First-principles data

| Formula | Symmetry | Theory | Result |
|---|---|---|---|
| orthorhombic SrMg₂O₃ | Immm, #71 | a learned potential, harmonic, on a structure that the potential relaxed and DFT didn't | first phononic band gap edge ratio from a machine-learned interatomic potential (upper/lower, 1 when there is no gap) 1; E_ZP (ML potential) 65.4 meV/atom; vibrational entropy at 298 K from a machine-learning potential 108.6 J/(mol K) |
| monoclinic Pd₈SiTe₂ | C2/m, #12 | r2SCAN | E_hull 43 meV/atom; atomisation energy per atom 4.19 eV per atom; electronic density of states at the Fermi level N(E_F) 0.34 per eV per atom; bare linear specific-heat coefficient γ_b 8.8 mJ/(mol K²); density 10.39 g/cm3; formation enthalpy with spin-orbit coupling -0.362 eV per atom |
| hexagonal V₂CrB₆ | P6/mmm, #191 | r2SCAN | E_hull 6 meV/atom; atomisation energy per atom 6.18 eV per atom; electronic density of states at the Fermi level N(E_F) 0.40 per eV per atom; bare linear specific-heat coefficient γ_b 8.46 mJ/(mol K²); density 5.20 g/cm3 |
| tetragonal TiAu₂ | I4/mmm, #139 | PBEsol+DMFT | electronic heat capacity coefficient 6.819 mJ/(mol K²) |